Computed values

Within DFT-PBEsol, the (010) surface of Cu4Ag3 in Cm, No. 8 (d_slab = 4.1 Å) is found to have a work function Φ of 4.38 eV.